{"formula": "Tl2ThBr6", "sg": "No. 14", "xc": "r²SCAN+rVV10 shifted to the HSE06 gap", "refractive index at long wavelengths": 2.01, "electronic permittivity": 4.06, "refractive index at 589 nm": 2.08, "birefringence at long wavelengths": 0.014, "birefringence at 589 nm": 0.015, "Abbe number": 22}
{"formula": "TlCdZrF7", "sg": "No. 63", "xc": "r²SCAN shifted to the HSE06 gap", "refractive index at long wavelengths": 1.62, "electronic permittivity": 2.64, "refractive index at 589 nm": 1.64, "birefringence at long wavelengths": 0.011, "birefringence at 589 nm": 0.013, "Abbe number": 49}
{"formula": "CuMg14AlO16", "sg": "No. 123", "xc": "r²SCAN shifted to the HSE06 gap", "refractive index at long wavelengths": 1.71, "electronic permittivity": 2.92, "refractive index at 589 nm": 1.73, "birefringence at long wavelengths": 0.008, "birefringence at 589 nm": 0.011, "onset of direct absorption at 1 per μm [eV]": 4.23}
{"formula": "C18H10Br2N2O4", "sg": "No. 14", "xc": "r²SCAN+rVV10 shifted to the HSE06 gap", "refractive index at long wavelengths": 2.05, "electronic permittivity": 4.20, "refractive index at 589 nm": 2.27, "birefringence at long wavelengths": 0.491, "birefringence at 589 nm": 0.556, "onset of direct absorption at 1 per μm [eV]": 2.06}
{"formula": "Pb5V3O12F", "sg": "No. 176", "xc": "r²SCAN shifted to the HSE06 gap", "refractive index at long wavelengths": 2.18, "electronic permittivity": 4.74, "refractive index at 589 nm": 2.25, "birefringence at long wavelengths": 0.014, "birefringence at 589 nm": 0.022, "Abbe number": 21}
{"formula": "Co2B2O5", "sg": "P-1", "xc": "r²SCAN+U shifted to the HSE06 gap", "refractive index at long wavelengths": 1.78, "electronic permittivity": 3.15, "refractive index at 589 nm": 1.80, "birefringence at long wavelengths": 0.084, "birefringence at 589 nm": 0.089, "Abbe number": 49, "experiment": "refractive index = 1.82 (at 589 nm, least principal value)"}
{"formula": "Nd2Br5", "sg": "No. 11", "xc": "r²SCAN+rVV10 shifted to the HSE06 gap", "refractive index at long wavelengths": 2.33, "electronic permittivity": 5.45, "refractive index at 589 nm": 2.36, "birefringence at long wavelengths": 0.318, "birefringence at 589 nm": 0.953, "onset of direct absorption at 1 per μm [eV]": 1.13}
{"formula": "TmVO4 (thulium orthovanadate)", "sg": "No. 141", "xc": "r²SCAN shifted to the HSE06 gap", "refractive index at long wavelengths": 2.04, "electronic permittivity": 4.17, "refractive index at 589 nm": 2.09, "birefringence at long wavelengths": 0.173, "birefringence at 589 nm": 0.188, "Abbe number": 28}